Computed values

| Crystal | Space group | System | Functional | Remark | Result |
|---|---|---|---|---|---|
| orthorhombic LaCuAs2 | Fmm2, no. 42 | - | DFT (r2SCAN) | - | interband ε2 (0.5 eV) 5.4; interband ε2 (0.75 eV) 9.7; interband ε2 (1 eV) 13; interband ε2 (1.25 eV) 9.2; interband ε2 (1.5 eV) 11; interband ε2 (2 eV) 14 |
| monoclinic YSc3O6 | P2_1/m, no. 11 | substitutional Mg impurity at the Y site, under the most favorable growth conditions for the defect | r²SCAN with HSE06 band edges | - | formation energy with Fermi level in mid gap 0.70 eV |
| CoAg2Ni6Cu6 | Fmm2 | at 6 GPa | PET-OMat-S (machine-learned potential) | - | volume 11.7 Å³ per atom |
| monoclinic PbGe2F6(010) surface | C2/m, no. 12 | film 6.9 angstroms in thickness | HISS+SOC | doubtful: the cells may differ in a second way, such as a distortion that only some of them made, so their differences needn't come from the stated change | surface ionization energy 8.06 eV |
| cubic Ca3NF3 | Pm-3m, no. 221 | - | DFT (r2SCAN) | - | calculated band gap 2.58 eV |
| orthorhombic strontium orthogermanate | Fddd, no. 70 | substitutional As impurity at the Ge site | hybrid DFT (HSE06) | - | transition level above valence band (+1/-1) 4.30 eV; transition level below conduction band (+1/-1) 0.93 eV |
| tetragonal Ba2SrSn2O7 | I4/mmm, no. 139 | - | DFT (r2SCAN) | - | formation energy -2.54 eV per atom |
| monoclinic BaAg2SnF8 | P2/m, no. 10 | - | DFT (r2SCAN) | - | elastic constant (C46) -3.1 GPa |